Computed values

orthorhombic RhPtZnSn [Pmmm, No. 47] by hybrid DFT (HSE06) -> lowest optical phonon at the zone centre (negative if imaginary) 80.94 cm⁻¹
amorphous Si57H26N17 at 2.455 g/cm³ by r²SCAN+rVV10 (remark: a learned potential made the glass) -> pressure 5.9 GPa
tetragonal Ni<sub>12</sub>In<sub>2</sub>AlGa [I4/mmm, No. 139], -1.6% equibiaxial strain in (001) by DFT (PBEsol) -> net moment 0.2 μB per atom
monoclinic Tl<sub>2</sub>Ge<sub>3</sub>Cl<sub>8</sub> [C2/m, No. 12] by r²SCAN+rVV10 -> nearest neighbours (Ge–Cl) 2.49 Å, nearest neighbours (Tl–Cl) 3.13 Å
D022 TaNi<sub>3</sub> [I4/mmm, No. 139], Ni(2p) photoemission peak, reference: NiAl, in space group 221 by DFT (r2SCAN) -> binding energy from the Fermi level 852.71 eV, binding energy shift -0.09 eV, initial state part of the shift 0.08 eV, screening part of the shift -0.18 eV
tetragonal LaAg<sub>2</sub>Si<sub>2</sub> (100) surface [I4/mmm, No. 139], 4.3 Å slab by DFT (PBEsol) -> surface energy 1.4 J/m²
rhombohedral Sr<sub>2</sub>ZnPtO<sub>6</sub> [R-3, No. 148] by DFT (r2SCAN) -> vibrational free energy (50 K) 52 meV/atom, vibrational free energy (100 K) 49 meV/atom, vibrational free energy (200 K) 36 meV/atom, vibrational free energy (298 K) 14 meV/atom, vibrational free energy (600 K) -92 meV/atom, vibrational free energy (1000 K) -289 meV/atom
trigonal LaGaTeO<sub>6</sub> [P-31c, No. 163] by DFT (r2SCAN) -> energy above hull 0.0 meV/atom, cohesive energy 5.14 eV/atom, density 5.96 g/cm³, formation energy with spin-orbit coupling -2.232 eV/atom
monoclinic YGeS<sub>3</sub> [P2<sub>1</sub>/c, No. 14] by DFT (r2SCAN) -> density 3.83 g/cm³
monoclinic Ba<sub>2</sub>YAg<sub>5</sub>S<sub>6</sub> [C2/m, No. 12], free carriers (electrons) by HSE06 + spin-orbit coupling -> Seebeck coefficient at 900 K (doping 1e+18 per cm³) -591 μV/K, Seebeck coefficient at 900 K (doping 1e+19 per cm³) -394 μV/K, Seebeck coefficient at 900 K (doping 1e+20 per cm³) -206 μV/K, Seebeck coefficient at 900 K (doping 1e+21 per cm³) -55 μV/K
cubic BaSrMgTaO<sub>6</sub> [F-43m, No. 216] by DFT (r2SCAN) -> mean Bader charge (Ba) 1.58 e, mean Bader charge (Sr) 1.65 e, mean Bader charge (Mg) 1.76 e, mean Bader charge (Ta) 2.97 e, mean Bader charge (O) -1.33 e
5H-CaAlSi, Ge-on-Si substitution (site 3 of 3), site fraction 1/20 by r²SCAN+SOC (remark: doubtful: it includes the strain energy of another functional's geometry) -> substitution energy -0.3 eV